Computed values

Crystal, Symmetry, Method, Result
body-centered cubic Mo, -, PBE, cell volume 31.54 Å³; number of atoms in the cell 2
rock salt GaN, -, MS2, cell volume 74.45 Å³; number of atoms in the cell 8
rhombohedral Zn4STe3, R3m, r2SCAN, "cell volume (hexagonal axes, 24 atoms) 630.1 Å³"
orthorhombic Zr2RuO6, Pca21, r2SCAN, cell volume (Z = 8) 823.0 Å³
orthorhombic MgTaF7, Imma, r²SCAN+rVV10, cell volume (Z = 4) 536.0 Å³
tetragonal Zn3BeN2O, P4/mmm, r2SCAN, cell volume 70.80 Å³; number of atoms in the cell 7
monoclinic Hg6Se4TeS, Cm, vdW-DF-C09, cell volume 709.1 Å³; number of formula units Z 2
monoclinic MnGa2Br6, C2/c, r²SCAN+U+rVV10, cell volume (Z = 4) 1075 Å³
trigonal Sc3As2Se, P-3m1, LDA, cell volume 115.8 Å³; number of atoms in the cell 6
2H-WSe2, -, SevenNet-l3i5+D3(BJ) (machine-learned potential), cell volume 119.9 Å³; number of formula units Z 2
monoclinic Bi2S3, C2/m, PBE+D3(BJ), cell volume (Z = 4) 520.6 Å³; volume per atom 26.03 Å³
tetragonal Sr3Al, P4/mmm, PBEsol, cell volume 161.7 Å³; number of atoms in the cell 4; volume per atom 40.42 Å³
tetragonal MgCu2HfTe4, I-42m, r2SCAN, cell volume 478.2 Å³; number of formula units Z 2
tetragonal VIr, -, PBE, cell volume (Z = 1) 27.78 Å³
orthorhombic Mg3SeS2, Cmc21, HSE06, cell volume (24 atoms) 571.7 Å³; volume per atom 23.82 Å³
monoclinic Ca4SeSF4, C2/m, LDA, cell volume (Z = 2) 339.8 Å³
rhombohedral ScGaN2, R-3m, SevenNet-l3i5 (machine-learned potential), cell volume (hexagonal axes) 128.5 Å³; number of formula units Z 3
2H-WSSe, -, PBE+D3(BJ), cell volume 111.4 Å³; number of atoms in the cell 6
orthorhombic Cd2SeS, Pmc21, rSCAN, cell volume 216.7 Å³; number of atoms in the cell 8; volume per atom 27.08 Å³
orthorhombic SrRh2B2, Fddd, r2SCAN, cell volume 603.2 Å³; number of formula units Z 8
Al5As2Sb3, R3m, r2SCAN, cell volume (hexagonal axes) 804.2 Å³; number of atoms in the cell 30
cubic Ba2ZrTiO6, Fm-3m, r2SCAN, cell volume 554.2 Å³; number of atoms in the cell 40
cubic TlBiF6, Fm-3m, HSE06, cell volume 876.5 Å³; number of formula units Z 4; volume per atom 27.39 Å³
hexagonal RbLiCrO4, P63, HSE06, cell volume 234.0 Å³; number of formula units Z 2
β-SnSe, -, optB86b-vdW, cell volume (Z = 4) 212.5 Å³
orthorhombic ScBi3O4Se2, Amm2, MACE-MPA-0 (machine-learned potential), cell volume 368.3 Å³; number of atoms in the cell 20
monoclinic LiZrAsO5, C2/c, AM05, cell volume (32 atoms) 437.8 Å³; volume per atom 13.68 Å³
monoclinic HfCoSiGe, Pm, PBEsol, cell volume 119.8 Å³; number of formula units Z 2; volume per atom 14.98 Å³
orthorhombic Sc3AsN, Cmcm, r2SCAN, cell volume (Z = 4) 329.0 Å³; volume per atom 16.45 Å³
2H delafossite CuAlO2, -, HSE06, cell volume 79.68 Å³; number of atoms in the cell 8
rhombohedral Co2Fe3Nb(PO4)6, R3, r²SCAN+U, "cell volume (hexagonal axes, Z = 3) 1322 Å³; volume per atom 12.24 Å³"
rhombohedral ZnSe, R3m, r2SCAN, cell volume (hexagonal axes) 545.9 Å³; number of atoms in the cell 24; volume per atom 22.74 Å³